K3In7Cl10 in No. 1 by r2SCAN+rVV10 -> magnetic moment 0.00 μB per formula unit
NbCo2 in No. 194 by r²SCAN -> magnetic moment 2.73 μB per formula unit
Pu2Pt2In in No. 127 by GGA-PBEsol (remark: not the ground state) -> magnetic moment 10.15 μB per formula unit
LaNiCuSn2 in P4/nmm by r²SCAN -> magnetic moment 0.00 μB per formula unit
Cu32Cd15ZnO64 in No. 82 by r2SCAN+U -> magnetic moment 0.00 μB per formula unit
SrPd5P3 in Cmcm by r²SCAN -> magnetic moment 0.00 μB per formula unit
L10 PtMn by rev-vdW-DF2+SOC -> magnetic moment 0.00 μB per formula unit
Lu4Cu6S9 in No. 12 by GGA-PBE -> magnetic moment 0.00 μB per formula unit
SbTe5 in P-3m1 by r2SCAN+rVV10 -> magnetic moment 0.00 μB per formula unit
Sc7P3 in No. 186 by r2SCAN+rVV10 (remark: the magnetic order is undecided) -> magnetic moment 1.10 μB per formula unit
europium oxybromide in No. 129 by HSE -> magnetic moment 6.0 μB per formula unit
CoIr3Pt8 in No. 12 by AM05 (remark: another spin order may be lower) -> magnetic moment 3.36 μB per formula unit
Ag2TlCrF6 in No. 128 by PBE+U (remark: another spin order may be lower) -> magnetic moment 3.0 μB per formula unit
LaNpO2Cl2 in No. 99 by r²SCAN -> magnetic moment 0.00 μB per formula unit
PdAgBi4 in No. 123 by GGA-PBE -> magnetic moment 0.00 μB per formula unit
SrGeI4 in No. 11 by r2SCAN+rVV10 -> magnetic moment 0.00 μB per formula unit